Computed values

r²SCAN+rVV10 shifted to the HSE06 gap gives orthorhombic CH3N5OZn [Pbcm] a direct absorption onset at α = 1 μm⁻¹ of 5.01 eV, a calculated blueshift of the absorption onset from the bandgap of 0.12 eV, a direct absorption onset at α = 10 μm⁻¹ of 5.30 eV, a direct absorption coefficient at 589 nm of 0.00 per μm and an ideal solar cell efficiency for a 0.5 μm thick absorber with direct absorption only of 0.0 %.
r²SCAN gives tetragonal SrLi2KH5 [P4/mmm] an energy above hull (E_hull) of 38 meV/atom, a cohesive energy of 2.41 eV/atom and a crystallographic density Dx of 1.94 g/cm³.
HSE gives monoclinic RuCaF5 [P21/c] a calculated VBM–CBM gap of 2.84 eV.
HSE predicts that tetragonal V3Fr2O8 [P4bm] has a maximum magnitude of the atomic-sphere moment μ(V) of 0.68 Bohr magnetons.
r²SCAN+rVV10 gives Rb3LaDy2Te6 [C2/m] a hole effective mass along [100] of 0.44 m₀, a hole eff. mass (b direction) of 0.44 m₀ and a hole effective mass mh* normal to the (001) plane of 2.7 m₀.
MACE-MPA-0 (machine-learned potential) predicts that tetragonal CdCu2Sr2O2Se2 [I4/mmm] (at the lattice parameters of Sr2Cu2ZnO2Se2) has a softest optical mode frequency at q = 0 (negative if unstable) of -137.4 cm-1.
r²SCAN+SOC gives orthorhombic PtIrRhV [Pmmm] a spin-only magnetisation of 0.12 T.
r²SCAN+rVV10 predicts that La4GeAsI2 [P2/m] has a L* (CIELAB colour) of 56, a colour parameter a* of 1, a colour coordinate b* of -8 and a C*ab of 8.
r²SCAN+rVV10 predicts that P21/c Ba2TiO4(001) on P-3m1 Ge2Sb2Te5(0001) has an interface separation energy of 0.28 J/m^2, a shortest interatomic distance across the interface of 3.13 angstrom and an interface dipole Δ of -0.64 eV.
r²SCAN predicts that Ba4Bi3O10 [I4/mmm] has a pressure coefficient of the highest-frequency mode of 5.6 cm-1/GPa, a Grüneisen parameter γi of the highest-wavenumber mode of 1.22, a lowest mode Grüneisen constant from 50 cm-1 upwards of -0.1 and a bulk modulus (K) of 108 GPa.
r²SCAN+rVV10 with HSE06 band edges predicts that LaYO3 (110) covered by AlN (10-10) has a ΔEv (AlN relative to LaYO3) of 0.597 eV and a ΔEc (AlN relative to LaYO3) of -0.114 eV.
HSE predicts that cubic Ni4Ag3CaO12 [Im-3] has a calculated VBM–CBM gap of 0.00 eV.
r²SCAN+rVV10 gives triclinic C10H12AgF3N2O2 [P-1] an Ag-site Vzz of 14.4 ×10²¹ V/m² and an asymmetry parameter η of the Ag EFG tensor of 0.69.
r²SCAN+rVV10 gives P-6m2 MoP(10-10) on P-421m AgYTe2(001) a shortest interatomic distance across the interface of 2.62 angstrom and an interface dipole Δ of 0.86 eV.
r²SCAN+rVV10 gives Co2MnSi (110) on Zr5Si3 (10-10) an interface separation energy of 3.82 J/m^2, a shortest interatomic distance across the interface of 2.34 angstrom and a Φ(Co2MnSi) − Φ(Zr5Si3) of 0.34 eV.
r²SCAN gives monoclinic SrTlF5 [C2/c] a Tl-site Vzz of 22.8 ×10²¹ V/m², an asymmetry parameter η of the Tl EFG tensor of 0.67, a Sr-site Vzz of -2.56 ×10²¹ V/m², an asymmetry parameter η of the Sr EFG tensor of 0.74, an unsigned quadrupole coupling constant (QCC) of Sr of 18.9 MHz and a max. NQR freq. (Sr) of 3.00 MHz.
r²SCAN+U predicts that orthorhombic CuLiSbO4 [Imma] has a Bader volume averaged over Li sites of 3.4 Å^3, a Bader volume averaged over Cu sites of 9.6 Å^3, a Bader volume averaged over Sb sites of 9.1 Å^3 and a Bader volume averaged over O sites of 14.4 Å^3.
r²SCAN+SOC gives tetragonal Fe4VZr3 [P4/mmm] a μ_orb of V (spins ∥ c) of -0.026 Bohr magnetons and an orbital moment of V for a-axis magnetisation of -0.032 Bohr magnetons.
Boltzmann equation in r²SCAN+rVV10 predicts that orthorhombic VRbCs2Te3Se [Pmn21] (temperature: 300) has a lattice thermal conductivity (κxx + κyy + κzz)/3 at 300 K (r2SCAN, BTE) of 0.20 W/(m K), a minimum over directions of the lattice thermal conductivity κl at 300 K from r2SCAN Boltzmann transport of 0.20 W/(m K), a lattice thermal conductivity anisotropy ratio κ_max/κ_min at 300 K (BTE, r2SCAN) of 1.05, a mean relative phonon linewidth at 300 K (dispersion-corrected r2SCAN) of 6.2 % and a wave-like tunneling fraction of the lattice thermal conductivity at 300 K from r2SCAN with van der Waals corrections of 54 %.
r²SCAN+D3(BJ)-ATM gives monoclinic WScCa2O6 [C2/m] a D(E) averaged from about 0.4 eV below to about 0.4 eV above EF of 0.372 states/eV per atom.
r²SCAN predicts that TiNi9Si2 [P4/mmm] has a Ti 3d electron count per atom (filled states) of 3.0, an occupied Ti 3d band centre relative to EF of -2.85 eV, a Ni 3d electron count per atom (filled states) of 8.9, an occupied Ni 3d band centre relative to EF of -2.17 eV, a Si 3p electron count per atom (filled states) of 3.0 and an occupied Si 3p band centre relative to EF of -5.11 eV.
HSE06+D3(BJ) gives HfSe3 [Cmcm] a calculated Eg^dir of 1.228 eV.
HSE gives skutterudite Rh2Ge3S3 a calculated minimum direct band gap of 1.37 eV and a calculated Eg^SOC of 1.12 eV.
r²SCAN predicts that monoclinic GaCoCe [C2/m] has a stiffness coefficient c46 of -2.0 GPa.
r²SCAN gives orthorhombic Al4GaAg8 [Amm2] a Bader volume averaged over Ag sites of 19.0 Å^3, a Bader volume averaged over Ga sites of 17.6 Å^3 and a Bader volume averaged over Al sites of 11.9 Å^3.
r²SCAN+rVV10 gives tetragonal C10H6CuN4NiS4 [P42/mmc] a ΔHf of 0.12 eV/atom.
r²SCAN+rVV10 gives monoclinic C8H11FN6O7 [Cc] an electron effective mass at 19° from [101] of 11 m₀.
r²SCAN predicts that amorphous Fe65P19B16 (remark: a learned potential made the glass) has a mass density ρm of 6.76 g/cm³.
r²SCAN predicts that the (001) surface of La2AgIn8 [P4/mmm] has a vacuum work function of 4.11 eV.
HSE gives a (10-10) slab of Cu2Ti (thickness ~7 Å, Ag replacing the outermost Cu atoms) a calculated VBM–CBM gap of 0.00 eV.
r²SCAN predicts that tetragonal Os4SmB4 [P42/n] has a ħω_p (intraband, unscreened) of 2.01 eV, a lowest unscreened intraband plasma energy over electric-field directions of 1.95 eV, a position of the lowest plasmon resonance of 21.46 eV, a solar absorptance αs (opaque) of 52 %, a VLT (10 nm film) of 22 % and a spectral extent of optical hyperbolicity of 0.00 eV.
r²SCAN gives BeCd2SSe2 [Cm] a bulk modulus B of 62 GPa.